At the GGA-PBEsol level, the (110) surface of Rb2LaOsO6 (Fm-3m) (9.0 Å film) shows a density of electronic states g(E) within roughly 0.2 eV on either side of the Fermi level of 0.406 states/eV per atom.
At the r2SCAN+rVV10 level, double-layer AgCSO3F3 (remark: this method failed a lab check: normal stiffness) shows a normal interface stiffness (Knn) of 39.9 GPa/nm.